RhSb3S8 in R-3m by r²SCAN+rVV10 (remark: without LO-TO splitting) -> top optical phonon 343 cm-1
SnMgRb₂ in Cmcm by r²SCAN -> electrons per atom (filled shells, Rb 4p) 6.0, band centre from the valence band top (filled shells, Rb 4p) -12.54 eV, electrons per atom (filled shells, Sn 5s) 1.7, band centre from the valence band top (filled shells, Sn 5s) -6.42 eV, electrons per atom (filled shells, Sn 5p) 4.1, band centre from the valence band top (filled shells, Sn 5p) -0.80 eV
BeTl₂F₄ in Pnma by r²SCAN -> r2SCAN gap without the coupling 4.77 eV
CoPO3F·3H2O in P-1 by r²SCAN+U+rVV10 -> mean Bader basin volume (Co) 9.2 Å³, mean Bader basin volume (H) 1.7 Å³, mean Bader basin volume (P) 2.8 Å³, mean Bader basin volume (O) 15.5 Å³, mean Bader basin volume (F) 14.6 Å³
Sc2Ag2Cu2InGa in P-4m2 by r²SCAN+SOC -> theoretical band gap 0.00 eV
AuSbAs in P2₁3, Sb-121 Moessbauer spectrometry by r²SCAN -> isomer shift against InSb (Sb) -2.29 mm/s, quadrupole coupling (Sb) 0.70 mm/s, field gradient Vzz (Sb) -1.59 ×10²¹ V/m², field gradient's asymmetry (Sb) 0.00
Cu₂ZnGeTe₄(001) covered by PbSe(100) by r²SCAN+rVV10 -> work of separation 0.636 J/m², shortest distance across 2.43 Å
In₂Au₄CuSr in R3̄m by r²SCAN -> permittivity at 633 nm (ε1) -11, permittivity at 633 nm (ε2) 20
Pt₂PdMgO₆ in Cmmm, fluorine-on-oxygen substitution, Wyckoff position 4j (0, 0.15, 0.5) by r²SCAN with HSE06 band edges (remark: further charges may be stable) -> zero phonon line (hole capture at charge 0) 1.37 eV, relaxation energy (hole capture at charge 0) 0.53 eV, mean phonon energy (hole capture at charge 0) 45 meV, lower bound on the Huang Rhys factor (hole capture at charge 0) 11.7, classical barrier to nonradiative capture (hole capture at charge 0) 0.33 eV, emission peak if radiative (hole capture at charge 0) 0.84 eV
TbBi2O4Cl in P4/mmm by r²SCAN -> electron mass (in the ab plane) 0.25 m_e, electron mass (along c) 0.46 m_e
zinc blende Si₀.₅Ge₀.₅ in F4̄3m, +1.2% equibiaxial strain in (111) by r²SCAN -> lattice constant a 5.581 Å, density 3.850 g/cm³, mean distance to the nearest neighbour 2.403 Å, shortest distance from Ge to its first shell of neighbours 2.403 Å, longest distance from Ge to its first shell of neighbours 2.421 Å, strain normal to the (111) plane -0.408 %
PdBi₂O₄ in P4/ncc, temperature: 600 K by r²SCAN -> lattice thermal conductivity (a) 2.4 W/(m K), lattice thermal conductivity (b) 2.4 W/(m K), lattice thermal conductivity (c) 2.8 W/(m K)
Ga₃₁TiSb₂₄As₈ in P1 by r²SCAN+rVV10 -> volume 27.0 Å³/atom
RhCaF₅ in C2/c by r²SCAN with spin–orbit coupling (remark: The undoped crystal's own electrons and holes change the coefficient by 10 μV/K or more up to 10¹⁹ per cm³ at 900 K, and the second set's often at heavier doping and lower temperature too. Those values, of which some even have their sign reversed, hang on the gap, and on giving electrons and holes the same relaxation time. r2SCAN usually makes a gap too narrow. HSE06 gives these bands a gap of 3.11 eV; The holes are so heavy that they may hop rather than move in bands, which the calculation assumes) -> undoped conductivity over relaxation time (best conducting, 600 K) 0.00036 ×10¹⁸ per Ω m s, undoped conductivity over relaxation time (best conducting, 900 K) 0.033 ×10¹⁸ per Ω m s, undoped conductivity over relaxation time (second, 600 K) 1.5e-05 ×10¹⁸ per Ω m s, undoped conductivity over relaxation time (second, 900 K) 0.0011 ×10¹⁸ per Ω m s, undoped conductivity over relaxation time (third, 600 K) 6.8e-06 ×10¹⁸ per Ω m s, undoped conductivity over relaxation time (third, 900 K) 0.00052 ×10¹⁸ per Ω m s
TiTa2Pt in Ama2 by HISS -> density of states within about 0.2 eV of the Fermi level 0.316 states/eV per atom
Al₃NiZr₂ in R3̄m, (022̄1) surface by r²SCAN -> work function 3.94 eV